Calculated properties

## CsHS in R3m
HISS results
calculated bandgap: 4.7 eV